DFT results

Pb₅SnS₄Se₂ (P3̄m1), (112̄0) plane strained biaxially by +1.2% by DFT-r2SCAN → lowest q = 0 optical phonon frequency ν_opt (minus sign if imaginary) -66.21 cm^-1
LaYTl₂Te₄ (P2/m) by r2SCAN+SOC → CBM effective mass 0.65 m_0
alpha-aluminum oxide, substitutional lanthanum impurity at the aluminum site adjacent to a substitutional carbon impurity at the aluminum site by PBE0 → transition level ε(+/2+) measured from the VBM 1.49 eV, transition level ε(0/+) measured from the VBM 4.90 eV, transition level ε(-/0) measured from the VBM 5.51 eV, transition level ε(2-/-) measured from the VBM 6.20 eV
(112̄0) ZrTiC₂ surface (R3̄m), 9.5 Å thick film by r2SCAN+rVV10 → work function 3.45 eV
dolomite-type SrSn(BO₃)₂ by the RPA on formation and cohesion (on r2SCAN's orbitals) → cohesive energy in the random-phase approximation 5.75 eV/atom
Ca3Hf2TaN6 (C2/m) by PET-OMat-S (machine-learned potential) → lowest q = 0 optical phonon frequency ν_opt (minus sign if imaginary) 84.38 cm^-1
CsSmO2 (P63/mmc) by DFT-r2SCAN → one-dimensional rms displacement of Cs atoms at 298 K 0.105 Å, one-dimensional rms displacement of Sm atoms at 298 K 0.074 Å, one-dimensional rms displacement of O atoms at 298 K 0.089 Å
K₃NaO₂ (P3̄m1) by SevenNet-0+D3(BJ) (machine-learned potential) (remark: doubtful: it relaxed to a cell whose proportions differ from the given one's by over 8%) → enthalpy of formation -1.12 eV/atom
Ba₂LaInSe₅ (Cmc2₁) by r2SCAN+rVV10 and r2SCAN → single-crystal elastic constant C44 18.5 GPa, single-crystal elastic constant C55 33.2 GPa, single-crystal elastic constant C66 23.7 GPa
Li₂GaBS₄ (I4̄) by DFT-r2SCAN → computed bandgap energy 3.45 eV
In2Ge2O7 (Fd-3m), self-trapped electron by DFT-r2SCAN (remark: no self-trapped carrier was found) → self-trapping energy 0.00 eV
In6WO12 (R-3), +3.6% shear strain between [1-100] and [0001] by mBJ (remark: doubtful: the k-points may have missed a band edge, or a crossing of bands) → CBM effective mass 4.60 m_0
Y₆RuAg₅ (Cmmm) by DFT-r2SCAN → computed bandgap energy 0.00 eV
Mg₂Zn₂S₃Te (Amm2), uniaxial [010] strain of -2.4% by DFT-HSE06 → computed smallest direct gap 2.029 eV, strain-induced change in total energy 2.976 meV atom⁻¹, longitudinal stress in uniaxial tension (+) or compression (−) -1.697 GPa
NiAs-type scandium monotelluride, uniaxial [11̄00] strain of +2% by DFT-r2SCAN → lowest q = 0 optical phonon frequency ν_opt (minus sign if imaginary) 118.3 cm^-1
Na2Hf(OH)6 (R-3) by r2SCAN+rVV10 → CBM effective mass 0.49 m_0